According to DFT-r2SCAN, Hf2MnGa6 (C2/m) has a distance to the convex hull of 90 meV/atom, an E_coh per atom of 3.98 eV/atom, a density of states at the Fermi energy of 0.34 per eV per atom, a bare Sommerfeld coefficient of 7.20 mJ/(mol K²), a density ρ of 9.19 g/cc and an energy of formation including the spin-orbit interaction of -0.311 eV/atom. According to r²SCAN+rVV10, La3PtSb (Pnma) has a distance to the convex hull of 40 meV/atom, an E_coh per atom of 5.44 eV/atom, a density of states at the Fermi energy of 0.68 per eV per atom, a bare Sommerfeld coefficient of 8.00 mJ/(mol K²), a density ρ of 7.76 g/cc and an energy of formation including the spin-orbit interaction of -1.114 eV/atom. At the DFT-r2SCAN level, ScMgCu2 (P4/mmm) shows a distance to the convex hull of 42 meV/atom, an E_coh per atom of 3.55 eV/atom, a density of states at the Fermi energy of 0.51 per eV per atom, a bare Sommerfeld coefficient of 4.76 mJ/(mol K²) and a density ρ of 5.02 g/cc. According to DFT-r2SCAN, AcAg4Cd2 (I4/mmm) has a distance to the convex hull of 0.0 meV/atom, an E_coh per atom of 2.69 eV/atom, a density of states at the Fermi energy of 0.47 per eV per atom, a bare Sommerfeld coefficient of 7.70 mJ/(mol K²), a density ρ of 9.67 g/cc and an energy of formation including the spin-orbit interaction of -0.240 eV/atom. According to DFT-PBEsol, BaMg2O3 (Immm) has a lowest optical phonon frequency at Γ (imaginary shown as negative) of 104.6 cm^-1, a directionally averaged linear coefficient of thermal expansion (CTE) at room temperature of 11.42 ppm/°C, a Gruneisen gamma at room temperature of 1.544, a constant-pressure heat capacity (Cp) at room temperature of 122.70 J/(mol K) and a third-law entropy at 298.15 K of 124.20 J/(mol K). According to DFT-r2SCAN, TlF3 (Pnma) has a phonon entropy at 50 K of 11.6 J/(mol K), a phonon entropy at 100 K of 34.8 J/(mol K), a phonon entropy at 200 K of 78.8 J/(mol K), a phonon entropy at 298 K of 111.6 J/(mol K), a phonon entropy at 600 K of 176.8 J/(mol K) and a phonon entropy at 1000 K of 226.8 J/(mol K). According to DFT-r2SCAN, Y3RuAu2 (P4/mmm) has a distance to the convex hull of 19 meV/atom, an E_coh per atom of 5.00 eV/atom, a density of states at the Fermi energy of 0.56 per eV per atom, a bare Sommerfeld coefficient of 7.98 mJ/(mol K²), a density ρ of 9.65 g/cc and an energy of formation including the spin-orbit interaction of -0.763 eV/atom. According to DFT-r2SCAN, Nb4Ir5Al (P4/mmm) has a distance to the convex hull of 5 meV/atom, an E_coh per atom of 7.19 eV/atom, a density of states at the Fermi energy of 0.65 per eV per atom, a bare Sommerfeld coefficient of 15.4 mJ/(mol K²), a density ρ of 14.7 g/cc and an energy of formation including the spin-orbit interaction of -0.688 eV/atom. According to PBEsol+DMFT, Ta3PdPt2 (P4/mmm) has a Sommerfeld coefficient γ of 9.078 mJ/(mol K²). At the PBEsol+DMFT level, HfTiSSe2Te (Pm) (remark: doubtful: the cell's symmetry or starting geometry may have kept it from a lower structure) shows a Sommerfeld coefficient γ of 2.580 mJ/(mol K²). At the PBEsol+DMFT level, MoIr2Si2 (P-3m1) shows a Sommerfeld coefficient γ of 13.655 mJ/(mol K²). According to PBEsol+DMFT, Fe4ZnGaN2 (P-6m2) has a Sommerfeld coefficient γ of 66.488 mJ/(mol K²). At the r²SCAN, quasi-harmonic to first order, at constant pressure, with the electrons' part, if any level, PdBi (P6_3/mmc) shows a CP (r²SCAN, T = 300 K) of 50.8 J/(mol K). At the DFT-r2SCAN level, La12ZrCo7 (R-3) shows a distance to the convex hull of 117 meV/atom, an E_coh per atom of 4.27 eV/atom, a density of states at the Fermi energy of 0.99 per eV per atom, a bare Sommerfeld coefficient of 46.6 mJ/(mol K²) and a density ρ of 6.45 g/cc. At the DFT-r2SCAN level, Cu5Ag4 (I4/mmm) shows a distance to the convex hull of 47 meV/atom, an E_coh per atom of 3.39 eV/atom, a density of states at the Fermi energy of 0.29 per eV per atom, a bare Sommerfeld coefficient of 6.21 mJ/(mol K²) and a density ρ of 9.83 g/cc. At the DFT-r2SCAN level, GaCr3N2 (Cmcm) shows a distance to the convex hull of 22 meV/atom, an E_coh per atom of 4.41 eV/atom, a density of states at the Fermi energy of 0.33 per eV per atom, a bare Sommerfeld coefficient of 4.68 mJ/(mol K²) and a density ρ of 6.52 g/cc.